Simulation summary

Calculations on a neutral Sr vacancy in Sr8Cu3In4N5 (space group Immm) (site 8l at 0 0.35 0.21, Sr-rich) with r2SCAN yield a ΔEf without atomic relaxation of 4.03 eV and a total magnetic moment change ΔM of 0.0 μB. Calculations on trigonal NbSn2S2Se4 (space group P3m1, No. 156) with rev-vdW-DF2 yield a mean atomic volume of 23 Å³/atom. With rev-vdW-DF2, we obtain for rhombohedral CsInBr2 (space group R-3m, No. 166) (+0.75% biaxial strain parallel to (0001)) a computed min. direct gap of 2.785 eV. Calculations on hexagonal Ru3Pt (space group P-6m2, No. 187) with PBEsol+DMFT at 600 K with a fixed double counting yield a smaller of the magnetic-ion shares of the valence and conduction band edge states in DMFT, taken as 0 when no gap exists or a wide band sets it of 0.00 %. Calculations on the 193Ir Mössbauer spectrum of BaIr2Sn2 (space group I4/mmm) with r2SCAN yield a chemical isomer shift of Ir relative to iridium metal of 0.85 mm/s. With r2SCAN+U, we obtain for tetragonal MgCoF4 (space group I4_1md, No. 109) (300 K) a force from third-order IFCs as % of that from second-order IFCs at classical thermal displacements of 21, a 100 × τ_4ph⁻¹/τ_total⁻¹ for heat-carrying modes of 9 and a wave-like tunneling share of κL in percent of 6. With r2SCAN, we obtain for V9Ir (space group C2/m) a volume-specific absorption cross-section σ_abs/V of a small sphere in H₂O (400–700 nm) of 10 μm²/μm³ and a volume-specific absorption cross-section σ_abs/V of a small sphere in H₂O (700–1350 nm) of 4.2 μm²/μm³. Calculations on monoclinic Si7C (space group Pm, No. 6) (with the lattice vectors of Ge7C) with HSE06 yield a lowest q = 0 optical phonon frequency ν_opt (minus sign if imaginary) of 124.8 1/cm.